First-principles data

Formula	Method	Strain and crowding energy [eV per dimer]	Ionisation energy [eV]
NC–Si–Si(NH)–CH3 dimers at −2% strain	PBE	1.25	5.49
+1.5%-strained H$_2$N–Si–Si–CH$_3$ dimer configuration	PBE	0.19	3.66
H$_2$N–Si–NH–Si–OCH$_3$ surface dimer under −1% strain	PBE	0.16	3.47
HCC–Si(O)(O)–CH2–Si–H dimers	PBE	0.79	3.65
NC–Si(O)(O)–S–Si–H surface dimer under +0.5% strain	PBE	0.95	6.82
silicon dimer terminated by H$_3$CO– (left) and –Br (right) at a strain of +1%	PBE	0.09	4.57